- P42/n Zr3Si(100) on top of I41/amd TiO2(112): r²SCAN+rVV10 with HSE06 band edges (remark: this method failed a lab check: a barrier's change between two metals on one substrate) n-type Schottky barrier 0.18 eV, p-type Schottky barrier 3.41 eV
- ScSi on a Si(001) substrate, with Al segregated at the interface: r²SCAN with HSE06 band edges (remark: this method failed its lab check) n-type Schottky barrier 0.41 eV, p-type Schottky barrier 0.71 eV
- Sc5Sn3 on Ge(001): r²SCAN with HSE06 band edges (remark: this method failed its lab check) n-type Schottky barrier 0.31 eV, p-type Schottky barrier 0.34 eV
- Y2C on a c-BN(110) substrate: r²SCAN with HSE06 band edges (remark: this method failed its lab check) n-type Schottky barrier 2.50 eV, p-type Schottky barrier 3.28 eV